Simulation summary

HSE06 hybrid DFT gives Al on Ge's site next to As on Ge's site in rutile GeO2 (P42/mnm) a binding energy (positive if they attract) (Al_Ge(-1) + As_Ge(+1) → Al_Ge–As_Ge(0)) of 0.45 eV.

r²SCAN+U gives trigonal SrMgCoF6 (P-31c) a bulk over shear modulus of 2.53, a longitudinal sound speed of 5.51 km/s, a transverse sound speed of 2.80 km/s, a mean sound speed of 3.14 km/s, a Debye temperature of 388 K and a minimum lattice thermal conductivity of 1.1 W/(m K).

r2SCAN meta-GGA gives Ca2AgIn3 (Pmm2) a reflectance (450 nm) of 54 %, a reflectance (550 nm) of 59 %, a reflectance (633 nm) of 65 % and a reflectance (650 nm) of 67 %.

r2SCAN meta-GGA predicts that monoclinic Li2AgUSe4 (P2/m) has a field gradient Vzz (Ag) of 1.67 ×10²¹ V/m² and a field gradient's asymmetry (Ag) of 0.57.

r2SCAN meta-GGA predicts that tetragonal Eu2H2ICl (P4mm) has an other spins edge below the valence band top of 2.92 eV and an other spins edge above the conduction band bottom of 0.52 eV.

r2SCAN meta-GGA predicts that orthorhombic MnPd6Au3 (Pbam) has a states at the Fermi level of 0.54 per eV per atom.

r2SCAN meta-GGA gives hexagonal La5Ge3S (P6_3/mcm) a plasma frequency of 1.40 eV, a rms Fermi velocity of 2.07 ×10⁵ m/s, a resistivity times mean free path of 56.7 ×10⁻¹⁶ Ω m², a lowest plasma frequency of 1.34 eV, a highest plasma frequency of 1.52 eV and a resistivity times mean free path along best axis of 43.6 ×10⁻¹⁶ Ω m².

r2SCAN meta-GGA gives monoclinic Ca4RhZn (C2/c) a unscreened plasma energy of free electrons of 2.76 eV, a least unscreened plasma energy over polarisations of 2.34 eV, a lowest plasmon of 9.61 eV, a plasmonic quality −ε1/ε2 at 633 nm of 0.88, a sunlight absorbed by an opaque piece of 35 % and a daylight through a 10 nm film of 44 %.

r2SCAN meta-GGA gives AgAuS4 (P2/c) (at 600 K) a lattice thermal conductivity (a) of 1.1 W/(m K), a lattice thermal conductivity (b) of 0.55 W/(m K) and a lattice thermal conductivity (c) of 1.5 W/(m K).

r2SCAN meta-GGA gives tetragonal K3PdH5 (P4/mbm) an energy above hull of 0.0 meV/atom, a cohesive energy of 2.38 eV/atom and a density of 2.43 g/cm³.

r²SCAN, Reuss's bound, as under hydrostatic pressure gives gillespite (BaFeSi4O10) a bulk modulus of 83 GPa. As measured, it has a bulk modulus of 62 GPa (gillespite I (tetragonal), single crystal, isothermal, static compression).

r2SCAN meta-GGA gives Mg3MnS4 (P2/c) an electron density of states mass of 4.3 m_e, an effective density of conduction states at 300 K of 2.2e+20 per cm³, a distance to the next conduction band of its spin of 0.00 eV, a hole mass of 2.1 m_e, a hole density of states mass of 4.0 m_e and an effective density of valence states at 300 K of 2e+20 per cm³.